{"formula": "quartz (silicon(IV) oxide)", "sg": "P3221, no. 154", "case": "H–Mg complex (H(i)–Mg(Si))", "xc": "HSE", "association energy (positive = bound) for Fermi level in the middle of the gap [eV]": 3.50}
{"formula": "wurtzite GaN", "sg": "P63mc", "case": "As on N's site next to Cd on Ga's site", "xc": "HSE", "remark": "As_N–Cd_Ga(+3) can rearrange into a lower defect; As_N–Cd_Ga can rearrange into a lower defect", "association energy (positive = bound) for Fermi level at the valence band maximum [eV]": 1.77}
{"formula": "cuprite dicopper oxide", "case": "copper divacancy (V(Cu)–V(Cu))", "xc": "HSE", "remark": "the host may rearrange around v_Cu–v_Cu(-1)", "association energy (positive = bound) for Fermi level in the middle of the gap [eV]": -0.40}
{"formula": "wurtzite AlN", "sg": "P63mc", "case": "C on N's site next to Li on Al's site", "xc": "PBE0", "remark": "C_N–Li_Al(+5) can rearrange into a lower defect; C_N–Li_Al(+5) may not be converged; C_N–Li_Al can rearrange into a lower defect; C_N(+4) may not be converged", "association energy (positive = bound) for C(N)^{4+} + Li(Al)^{1+} -> (C(N)–Li(Al))^{5+} [eV]": 5.83}